1. Sc6Co5Ga (Immm): r2SCAN unit cell volume (Z = 2) 391.4 Å³, volume per atom 16.31 Å³
2. LiGaMo₂O₈ (#2): r2SCAN unit cell volume (Z = 2) 312.5 Å³, volume per atom 13.02 Å³
3. CuPt-ordered Ga₂AsSb: PBEsol unit cell volume (hexagonal axes) 307.4 Å³, number of atoms in the cell 12
4. mawsonite Cu₆Fe₂SnS₈: PET-OMat-S (machine-learned potential) (remark: not the ground state) unit cell volume (Z = 1) 304.0 Å³, volume per atom 17.88 Å³
5. Sr6GaN5 (P63/mcm): r2SCAN+D3(BJ) unit cell volume 493.6 Å³, number of atoms in the cell 24, volume per atom 20.57 Å³
6. Mg₂Ni (#225): CHGNet 0.3.0 (machine-learned potential) unit cell volume (Z = 4) 230.3 Å³, volume per atom 19.19 Å³
7. LiCH₃ (#217): r2SCAN unit cell volume 352.8 Å³, number of atoms in the cell 40
8. PbP (#107): r2SCAN unit cell volume 100.2 Å³, number of atoms in the cell 4
9. CePtSi (I41md): HSE12s unit cell volume (12 atoms) 239.7 Å³
10. Sc3Sb2Te (Immm): r2SCAN+rVV10 unit cell volume 301.9 Å³, number of formula units Z 2
11. Al₂Te₄O₁₁ (#14): r2SCANh unit cell volume 484.5 Å³, number of atoms in the cell 34
12. hexagonal ZnS: r2SCAN unit cell volume 78.36 Å³, number of atoms in the cell 4
13. CaLaO₂(O₂) (#8): r2SCAN+rVV10 unit cell volume 181.3 Å³, number of atoms in the cell 12, volume per atom 15.11 Å³
14. hcp Ta: optB88-vdW unit cell volume (2 atoms) 37.34 Å³
15. Al3PAs2 (Cmc21): PET-OMat-S (machine-learned potential) unit cell volume 541.9 Å³, number of atoms in the cell 24
16. Cs₂PtI₂Br₂ (#25): PET-OMat-S (machine-learned potential) unit cell volume 345.0 Å³, number of formula units Z 1
17. In₃P₂As (#156): PET-OMAD-S+D3(BJ) (machine-learned potential) unit cell volume 153.3 Å³, number of atoms in the cell 6, volume per atom 25.56 Å³
18. B1 PbSe: LDA unit cell volume 219.9 Å³, number of formula units Z 4
19. Ta₃PbC (#63): r2SCAN unit cell volume 340.6 Å³, number of formula units Z 4, volume per atom 17.03 Å³
20. NiIn₃ (#71): PET-OMat-S (machine-learned potential) unit cell volume (Z = 2) 174.5 Å³
21. monoclinic Cu₂GeS₃ (#9): PBEsol (remark: doubtful: it relaxed to a cell whose proportions differ from the given one's by over 8%) unit cell volume (24 atoms) 430.6 Å³
22. PdNiSn₂ (#99): SevenNet-l3i5 (machine-learned potential) unit cell volume (Z = 1) 73.81 Å³
23. Sc₃CoGa₂ (#62): r2SCAN unit cell volume (Z = 4) 447.4 Å³
24. NiCuSn2 (P-3m1): SOGGA unit cell volume 68.90 Å³, number of atoms in the cell 4